Calculated properties

Within PET-MAD-S 1.6 (machine-learned potential), CdHgS2 (P4/mmm) is found to have a unit cell volume of 82.74 Å³, a number of atoms in the cell of 4 and a volume per atom of 20.68 Å³.

Within HSE, cubic elpasolite Cs2NaLaBr6 (Fm-3m, cubic) is found to have a unit cell volume (40 atoms) of 1598 Å³.

monoclinic In2Al4NP5 (Cm, monoclinic) was studied in PET-OMat-S (machine-learned potential), where its unit cell volume (Z = 2) equals 495.2 Å³.

Mn2CrCl6 (C2/m) was studied in r2SCAN+U, where its unit cell volume (18 atoms) equals 433.3 Å³.

orthorhombic Ag2GeTe2Se (Cmc21, orthorhombic) was studied in GGA-PBEsol, where its unit cell volume equals 681.5 Å³ and its number of atoms in the cell equals 24.

trigonal RuWN2 (P3m1, trigonal) was studied in GGA-PBE, where its unit cell volume (4 atoms) equals 46.29 Å³.

Within GGA-PBEsol, trigonal MgSnH6 (P312, trigonal) is found to have a unit cell volume (Z = 1) of 81.03 Å³.

hexagonal Ca2AgAuAs2 (P-6m2, hexagonal) was studied in PET-MAD-S 1.6 (machine-learned potential), where its unit cell volume (Z = 1) equals 134.3 Å³ and its volume per atom equals 22.39 Å³.

Within GGA-PBEsol, orthorhombic Rh4Ni2Pd3 (Immm, orthorhombic) is found to have a unit cell volume (18 atoms) of 239.5 Å³.

CdSnSb2 (I-42d) was studied in DFT-LDA, where its unit cell volume equals 531.1 Å³ and its number of formula units Z equals 4.

Within r²SCAN, stannite Cu2HgSiTe4 is found to have a unit cell volume of 448.2 Å³, a number of atoms in the cell of 16 and a volume per atom of 28.01 Å³.

Within r²SCAN, L12 MnPt3 is found to have a unit cell volume (4 atoms) of 59.76 Å³.

tetragonal MnIr3 (P4/mmm, tetragonal) was studied in HSE (remark: not the ground state), where its unit cell volume (Z = 1) equals 56.15 Å³.

Within revPBE+D3, brucite Mg(OH)2 (P-3m1) is found to have a unit cell volume of 39.50 Å³, a number of atoms in the cell of 5 and a volume per atom of 7.900 Å³.

monoclinic Fe3Se5S (P2/m, monoclinic) was studied in r²SCAN, where its unit cell volume (Z = 2) equals 287.8 Å³ and its volume per atom equals 15.99 Å³.

GeSiO4 (C2221) was studied in revPBE+D3, where its unit cell volume equals 318.1 Å³ and its number of formula units Z equals 4.